1. α-Cs3Sb2Cl9 (space group P321): DFT (LDA) unit cell volume (14 atoms) 416.9 Å³
2. Si2CGe (space group P-6m2): rev-vdW-DF2 unit cell volume (Z = 1) 82.01 Å³, volume per atom 20.50 Å³
3. PdCoOS (space group R3m): DFT-PBE unit cell volume (hexagonal axes) 159.7 Å³, number of atoms in the cell 12
4. Sr2PuHfO6 (space group C2/m): r2SCAN+U cell volume V 295.2 Å³, number of formula units Z 2, volume per atom 14.76 Å³
5. Ba2ZnAsSb (space group P21/m): MACE-MPA-0 (machine-learned potential) unit cell volume 359.1 Å³, number of formula units Z 2
6. scheelite-type PbWO4 (space group I41/a): DFT (r2SCAN) cell volume (Z = 4) 361.4 Å³
7. IrAg2Zn6 (space group C2/m): DFT (r2SCAN) cell volume V (18 atoms) 261.5 Å³
8. HoFe2Ge2 (space group I4/mmm): DFT (r2SCAN) unit cell volume (Z = 2) 164.9 Å³